Computed values

According to r2SCAN+U, Dy2Co(SO4)2(TeO3)2 (space group No. 2) (calculated at 300 K) has a frequency below which heat is carried in 100 nm grains (50%) of 47 cm-1. At the DFT (r2SCAN) level, inverse spinel CuGa2O4 (space group Imma) (at 600 K) shows a frequency below which heat is carried in 100 nm grains (50%) of 95 cm-1 and a frequency below which heat is carried in 100 nm grains (90%) of 265 cm-1. At the DFT (r2SCAN) level, Ca5In2P6 (space group No. 55) (calculated at 600 K) shows a frequency below which heat is carried in 100 nm grains (50%) of 57 cm-1 and a frequency below which heat is carried in 100 nm grains (90%) of 164 cm-1. According to r2SCAN+rVV10, Pd3P2Se6S2 (space group P-3m1) (at 300 K) has a frequency below which heat is carried in 100 nm grains (50%) of 30 cm-1 and a frequency below which heat is carried in 100 nm grains (90%) of 103 cm-1. At the r2SCAN+rVV10 level, K2MgSn2S6 (space group No. 12) (calculated at 600 K) shows a frequency below which heat is carried in 100 nm grains (50%) of 55 cm-1 and a frequency below which heat is carried in 100 nm grains (90%) of 197 cm-1. At the DFT (r2SCAN) level, InB4O7 (space group No. 31) (calculated at 600 K) shows a frequency below which heat is carried in 100 nm grains (50%) of 295 cm-1 and a frequency below which heat is carried in 100 nm grains (90%) of 690 cm-1. According to DFT (r2SCAN), AgZn2WO6 (space group P1) (at 300 K) has a frequency below which heat is carried in 100 nm grains (50%) of 56 cm-1 and a frequency below which heat is carried in 100 nm grains (90%) of 205 cm-1. At the DFT (r2SCAN) level, double perovskite Sr2HoRuO6 (calculated at 600 K) shows a frequency below which heat is carried in 100 nm grains (50%) of 63 cm-1 and a frequency below which heat is carried in 100 nm grains (90%) of 210 cm-1. According to DFT (r2SCAN), Ca2ZrTiSi2O10 (space group No. 2) (calculated at 300 K) has a frequency below which heat is carried in 100 nm grains (50%) of 126 cm-1 and a frequency below which heat is carried in 100 nm grains (90%) of 547 cm-1. According to r2SCAN+rVV10, Ag3VTe4 (space group No. 215) (calculated at 300 K) has a frequency below which heat is carried in 100 nm grains (50%) of 23 cm-1 and a frequency below which heat is carried in 100 nm grains (90%) of 61 cm-1. At the DFT (r2SCAN) level, ZrPO4 (space group Cm) (at 300 K) shows a frequency below which heat is carried in 100 nm grains (50%) of 80 cm-1 and a frequency below which heat is carried in 100 nm grains (90%) of 202 cm-1. According to r2SCAN+rVV10, MnPSe4 (space group No. 12) (calculated at 600 K) has a frequency below which heat is carried in 100 nm grains (50%) of 64 cm-1 and a frequency below which heat is carried in 100 nm grains (90%) of 136 cm-1. At the DFT (r2SCAN) level, KCrSnS4 (space group No. 6) (calculated at 600 K) shows a frequency below which heat is carried in 100 nm grains (50%) of 65 cm-1 and a frequency below which heat is carried in 100 nm grains (90%) of 202 cm-1. According to r2SCAN+rVV10, RhSiTe3 (space group No. 148) (calculated at 300 K) has a frequency below which heat is carried in 100 nm grains (50%) of 54 cm-1 and a frequency below which heat is carried in 100 nm grains (90%) of 93 cm-1. At the DFT (r2SCAN) level, La3CuSnS7 (space group No. 173) (calculated at 600 K) shows a frequency below which heat is carried in 100 nm grains (50%) of 38 cm-1 and a frequency below which heat is carried in 100 nm grains (90%) of 91 cm-1. At the DFT (r2SCAN) level, ZrIrSb (space group No. 216) (calculated at 600 K) shows a frequency below which heat is carried in 100 nm grains (50%) of 90 cm-1 and a frequency below which heat is carried in 100 nm grains (90%) of 158 cm-1.